We ran DFT-r2SCAN on MgInSn3 in Ama2, orthorhombic and found that its Re(ε) at 633 nm is -5.2 and its optical dielectric constant (imaginary part, 633 nm) is 37. When C13H18BrNO2S in P-1, triclinic is calculated with r²SCAN+rVV10, the effective hole mass 14° away from the [101] direction is 12 m_0 and the hole effective mass at 15° from the normal to the ac plane is 17 m_0. We ran r²SCAN with spin–orbit coupling on free holes in Cs2P3 in Fmmm, orthorhombic (remark: The undoped crystal's own electrons and holes change the coefficient by 10 μV/K or more up to 10¹⁸ per cm³ at 900 K, and the second set's often at heavier doping and lower temperature too. Those values hang on the gap, and on giving electrons and holes the same relaxation time. r2SCAN usually makes a gap too narrow. HSE06 gives these bands a gap of 1.37 eV) and found that its thermoelectric power at 300 K and a carrier density of 1e+18 cm⁻³ is 494 μV K⁻¹, its thermoelectric power at 300 K and a carrier density of 1e+19 cm⁻³ is 298 μV K⁻¹, its thermoelectric power at 300 K and a carrier density of 1e+20 cm⁻³ is 125 μV K⁻¹ and its thermoelectric power at 300 K and a carrier density of 1e+21 cm⁻³ is 47 μV K⁻¹. When Rb4TlLa3O8 in R-3m, rhombohedral is calculated with DFT-r2SCAN, the me* (DOS) is 0.41 m_0, the effective density of states in the conduction band at 300 K is 6.6e+18 cm⁻³, the spacing of the two lowest CBs is 2.27 eV, the hole effective mass is 2.5 m_0, the m*_DOS,h is 4.1 m_0 and the effective density of states in the valence band at 300 K is 2.1e+20 cm⁻³. When YbMoO4Cl in P-1 (at 600 K) is calculated with DFT-r2SCAN, the median mean free path of heat-carrying phonons is 9.9 nm, the median group velocity of heat-carrying phonons is 2.4 km/s and the median relaxation time of heat-carrying phonons is 3.7 ps. When Re substituting for Mo (next to 2 Mo and 6 Ta) in TaMo2 in P-3m1 (1 in 24) is calculated with vdW-DF3-opt1, the DOS within ~0.4 eV of EF is 0.560 states/eV per atom. We ran r²SCAN+D3 on buetschliite (K2Ca(CO3)2) and found that its isotropic shear modulus is 24.1 GPa, its E_iso is 63.2 GPa, its Poisson coefficient ν in the isotropic approximation is 0.314, its C11 is 136 GPa, its C12 is 44.4 GPa and its C13 is 35.6 GPa. When K3DyOs2O9 in P-3m1, trigonal is calculated with DFT-r2SCAN, the total mag. moment w/o 4f contribution is 0.00 μB per formula unit. We ran DFT-PBEsol on Cd3Hg3S4Te2 in P3m1, trigonal (remark: without LO-TO splitting) and found that its ω_max(Γ) is 277 cm-1. We ran DFT-r2SCAN on Sr2CaWO6 in C2/m, monoclinic and found that its heat of formation is -3.05 eV per atom. We ran r²SCAN+rVV10 with HSE06 band edges on interstitial Te in MgBe2Te3 in Cc and found that its no. of unpaired electrons for defect charge +2 is 0.00, its no. of unpaired electrons for defect charge +1 is 1, its no. of unpaired electrons for defect charge 0 is 0.00, its no. of unpaired electrons for defect charge -1 is 1 and its no. of unpaired electrons for defect charge -2 is 0.00. We ran DFT-r2SCAN on TaNb2Pd8 in C2/m, monoclinic and found that its electric field gradient (EFG) Vzz at tantalum nuclei is -6.84 ×10²¹ V/m², its quadrupole asymmetry parameter for tantalum is 0.28, its size of the Ta NMR quadrupolar coupling CQ is 525 MHz, its highest Ta NQR frequency is 112 MHz, its electric field gradient (EFG) Vzz at niobium nuclei is 1.90 ×10²¹ V/m² and its quadrupole asymmetry parameter for niobium is 0.14.